Calculations on IrNb<sub>2</sub>Ti (Ama2) with DFT-r2SCAN yield a density of states at the Fermi energy of 0.71 per eV per atom. With DFT-r2SCAN, we obtain for Hf6TiIn (P4/mmm) a density of states at the Fermi energy of 1.19 per eV per atom. Calculations on SrBa<sub>2</sub>As (R3m) with r²SCAN+rVV10 yield a density of states at the Fermi energy of 0.37 per eV per atom. With DFT-r2SCAN, we obtain for BiTiHfP (P-3m1) a density of states at the Fermi energy of 0.29 per eV per atom. Calculations on Ca2Ag5Ga5 (Pmmm) with DFT-r2SCAN yield a density of states at the Fermi energy of 0.31 per eV per atom. Calculations on Ti4Pd5Cu (P4/mmm) with DFT-r2SCAN yield a density of states at the Fermi energy of 0.58 per eV per atom. With DFT-r2SCAN, we obtain for In<sub>2</sub>Sc<sub>5</sub>Te<sub>2</sub> (Cmce) a density of states at the Fermi energy of 0.43 per eV per atom. With DFT-r2SCAN, we obtain for Zn<sub>2</sub>Co<sub>4</sub>Fe (Cmmm) a density of states at the Fermi energy of 0.63 per eV per atom. Calculations on Sn<sub>6</sub>Rh<sub>4</sub>Y (I-42m) with DFT-r2SCAN yield a density of states at the Fermi energy of 0.45 per eV per atom. With DFT-r2SCAN, we obtain for GaAg<sub>3</sub>La<sub>2</sub> (Imm2) a density of states at the Fermi energy of 0.66 per eV per atom. With DFT-r2SCAN, we obtain for Zn<sub>4</sub>Au<sub>3</sub>MgLa<sub>2</sub> (P-4m2) a density of states at the Fermi energy of 0.59 per eV per atom. With r²SCAN+rVV10, we obtain for Bi<sub>4</sub>SnY<sub>5</sub> (I4/m) a density of states at the Fermi energy of 0.30 per eV per atom. With DFT-r2SCAN, we obtain for In<sub>4</sub>LaSr<sub>2</sub>Ba (R-3m) a density of states at the Fermi energy of 0.68 per eV per atom. With DFT-r2SCAN, we obtain for La3Rh2Zn4 (C2/m) a density of states at the Fermi energy of 0.65 per eV per atom. With DFT-r2SCAN, we obtain for Ga<sub>5</sub>Rh<sub>2</sub>Mg (Immm) a density of states at the Fermi energy of 0.33 per eV per atom. Calculations on CaSc2Zn3 (P4/mmm) with DFT-r2SCAN yield a density of states at the Fermi energy of 0.64 per eV per atom. Calculations on Cu<sub>3</sub>Pt<sub>12</sub>W (P4/mmm) with DFT-r2SCAN yield a density of states at the Fermi energy of 0.77 per eV per atom. With DFT-r2SCAN, we obtain for AlVHf (Cmcm) a density of states at the Fermi energy of 0.55 per eV per atom. Calculations on Al<sub>9</sub>Au<sub>2</sub>Sr<sub>3</sub> (Immm) with DFT-r2SCAN yield a density of states at the Fermi energy of 0.35 per eV per atom. Calculations on HgCuBa<sub>2</sub>TlO<sub>5</sub> (I4mm) with r²SCAN+U yield a density of states at the Fermi energy of 0.16 per eV per atom. With DFT-r2SCAN, we obtain for Al<sub>4</sub>ZnNi<sub>2</sub>Zr (I4/mmm) a density of states at the Fermi energy of 0.40 per eV per atom. Calculations on Zn<sub>3</sub>AgLa (Cmcm) with DFT-r2SCAN yield a density of states at the Fermi energy of 0.76 per eV per atom. Calculations on GaPt<sub>4</sub>Sr<sub>2</sub>Ge<sub>3</sub> (P-4m2) with DFT-r2SCAN yield a density of states at the Fermi energy of 0.50 per eV per atom. With r²SCAN+rVV10, we obtain for Bi<sub>4</sub>GaBa<sub>2</sub> (I4/mmm) a density of states at the Fermi energy of 0.43 per eV per atom.